We ran DFT-PBEsol on the (11-20) surface of Mn3Co3Si2 (R3m) (7.9 Å film) (remark: doubtful: the cells may be in different spin or electronic states, so their differences needn't come from the stated change) and found that its work function is 4.86 eV.

We ran DFT-r2SCAN on the rhombohedral Ni-Ag-Al compound NiAgAl3 (11-20) surface (R3m) (8.5 Å thick layer) and found that its work function is 4.15 eV.

We ran DFT-r2SCAN on the monoclinic technetium nickel boride TcNi2B2 (31-2) surface (C2/m) (non-spin-polarized) and found that its work function is 5.13 eV.

We ran DFT-r2SCAN on the hexagonal sodium platinum boride NaPt3B (10-10) surface (P6/mmm) (outermost layer Na2Pt2, subsurface B) and found that its work function is 4.07 eV.

We ran DFT-r2SCAN on the rhombohedral SiB6 (10-14) surface (R-3m) (outermost layer B, subsurface 2 B) and found that its work function is 4.72 eV.

When the (001) surface of Hf2O3 (P-4m2) is calculated with DFT-r2SCAN, the work function is 3.14 eV.

We ran DFT-r2SCAN on the rhombohedral Sr-Pt-Al compound Sr2PtAl (11-20) surface (R3m) (10.8 Å thick layer) and found that its work function is 2.86 eV.

We ran DFT-r2SCAN on the orthorhombic manganese iron silicide MnFe4Si3 (011) surface (Amm2) (outermost layer 2 Si, subsurface 2 Fe and Fe) and found that its work function is 4.91 eV.

When the monoclinic hafnium zirconium carbide Hf2Zr2C3 (100) surface (C2/m) (outermost layer half a plane of C, subsurface HfZr) is calculated with DFT-r2SCAN, the work function is 4.72 eV.

We ran DFT-r2SCAN on the cubic scandium carbide Sc4C3 (100) surface (I-43d) (outermost layer half a plane of C, subsurface 2 Sc) and found that its work function is 2.52 eV.

We ran DFT-r2SCAN on a film with its surfaces parallel to the (11-20) planes of Ta4SnC2P (about 8 Å thick, orientation given in the ordered crystal's axes, with aluminum in place of the outermost tin) and found that its work function is 4.14 eV.

We ran r2SCAN+SOC on the (010) surface of HfMoN2 (Pnma) (7.5 Å film) and found that its work function is 3.97 eV.

When the FeB-type TiB (301) surface is calculated with DFT-r2SCAN, the work function is 4.09 eV.

When the cubic Sc-Ir-Co-Ga compound ScIrCoGa (110) surface (F-43m) (6.4 Å thick layer) is calculated with DFT (LDA), the work function is 4.11 eV.

We ran DFT-r2SCAN on a (2-1-14)-oriented surface of murchisite (Cr5S6) and found that its work function is 4.58 eV.

When the (110) surface of ScZrN2 (P4/mmm) (9.0 Å film) is calculated with DFT-PBEsol (remark: doubtful), the work function is 2.28 eV.

When the tetragonal Pd-Ni-Al compound Pd4NiAl5 (110) surface (P4/mmm) (4.2 Å thick layer) is calculated with DFT-HSE06, the work function is 4.83 eV.

We ran DFT-r2SCAN on the orthorhombic Y-Pt compound Y2Pt (100) surface (Pnma) (outermost layer Y, subsurface Y) and found that its work function is 2.76 eV.

When the cubic Nd-Ni-Cd compound NdNi4Cd (111) surface (F-43m) (outermost layer Cd, subsurface 3 Ni) is calculated with DFT-r2SCAN, the work function is 3.81 eV.

When the tetragonal Mo-Cu compound MoCu (110) surface (P4/mmm) (9.1 Å thick layer) is calculated with DFT-r2SCAN, the work function is 4.29 eV.

We ran DFT-r2SCAN on the cubic strontium magnesium iron oxide Sr4MgFe3O12 (211) surface (Im-3m) (outermost layer half a plane of O, subsurface Sr2MgFeO2) and found that its work function is 5.32 eV.

We ran DFT-r2SCAN on the (110) surface of MnGa12 (Im-3m) (ending in Ga over Ga) and found that its work function is 4.55 eV.

We ran RPBE on the (21-31) surface of CsMo6Te7 (R-3) and found that its work function is 4.31 eV.

When the orthorhombic Ti-Cu compound TiCu3 (001) surface (Pmmn) (outermost layer 2 Cu, subsurface Cu) is calculated with DFT-r2SCAN, the work function is 4.44 eV.

When the tetragonal iridium nickel oxide Ir2NiO6 (100) surface (P42/mnm) (6.6 Å thick layer) is calculated with DFT-PBEsol (remark: doubtful), the work function is 6.38 eV.

When the rhombohedral Sc-Pt-Ni compound Sc4PtNi3 (11-20) surface (R-3m) (4.5 Å thick layer) is calculated with DFT-r2SCAN, the work function is 3.31 eV.

We ran DFT-r2SCAN on the tetragonal yttrium iron silicide YFe2Si2 (001) surface (I4/mmm) (outermost layer Si, subsurface 2 Fe) and found that its work function is 4.60 eV.

When the orthorhombic Ca-Ni-In compound CaNiIn2 (130) surface (Cmcm) (non-spin-polarized) is calculated with r2SCAN+rVV10, the work function is 3.73 eV.

We ran DFT-r2SCAN on the monoclinic lanthanum indium oxide La3InO3 (001) surface (C2/m) (outermost layer La, subsurface O) and found that its work function is 3.08 eV.

We ran DFT (LDA) on the (001) surface of Pd4Al (P213) (6.6 Å film) and found that its work function is 4.95 eV.

When the orthorhombic Sr-Pd-Sn compound SrPd2Sn4 (510) surface (Cmcm) is calculated with r2SCAN+rVV10, the work function is 4.00 eV.

When the (10-12) surface of LaNi4B (P6/mmm) (no spin) is calculated with r2SCAN+rVV10, the work function is 3.78 eV.